Computed values

| crystal | symmetry | functional | result |
|---|---|---|---|
| U2PtCu3Si4 | P-4m2 | r2SCAN | energy above hull 4 meV/atom; cohesive energy 5.26 eV/atom; states at Fermi level 0.39 per eV per atom; unenhanced Sommerfeld coefficient 9.2 mJ/(mol K²); density 9.95 g/cm³; formation energy with spin-orbit coupling -0.563 eV/atom |
| CuMg4O5 | I4/mmm | r2SCAN+U | energy above hull 42 meV/atom; states at Fermi level 0.06 per eV per atom; unenhanced Sommerfeld coefficient 1.4 mJ/(mol K²); density 4.28 g/cm³ |
| SbTeSe | C2/m | r2SCAN+rVV10 | energy above hull 48 meV/atom; cohesive energy 2.82 eV/atom; states at Fermi level 0.019 per eV per atom; unenhanced Sommerfeld coefficient 0.15 mJ/(mol K²); density 5.96 g/cm³; formation energy with spin-orbit coupling -0.146 eV/atom |
| Sc3TlB | Pm-3m | r2SCAN | energy above hull 70 meV/atom; cohesive energy 4.51 eV/atom; states at Fermi level 0.78 per eV per atom; unenhanced Sommerfeld coefficient 9.15 mJ/(mol K²); density 5.69 g/cm³; formation energy with spin-orbit coupling -0.461 eV/atom |
| Y7Ir2S2 | Imm2 | r2SCAN | energy above hull 62 meV/atom; cohesive energy 5.65 eV/atom; states at Fermi level 0.53 per eV per atom; unenhanced Sommerfeld coefficient 13.6 mJ/(mol K²); density 6.71 g/cm³; formation energy with spin-orbit coupling -1.194 eV/atom |
| Ba2Pd5P4 | Fmmm | r2SCAN | energy above hull 63 meV/atom; cohesive energy 4.27 eV/atom; states at Fermi level 0.39 per eV per atom; unenhanced Sommerfeld coefficient 10.0 mJ/(mol K²); density 7.03 g/cm³ |
| BaSrNi2As4 | Amm2 | r2SCAN | energy above hull 21 meV/atom; cohesive energy 3.88 eV/atom; states at Fermi level 0.35 per eV per atom; unenhanced Sommerfeld coefficient 6.56 mJ/(mol K²); density 6.40 g/cm³ |
| SrLa3Zn2 | P4/mmm | r2SCAN | energy above hull 41 meV/atom; cohesive energy 2.94 eV/atom; states at Fermi level 0.53 per eV per atom; unenhanced Sommerfeld coefficient 7.56 mJ/(mol K²); density 5.30 g/cm³ |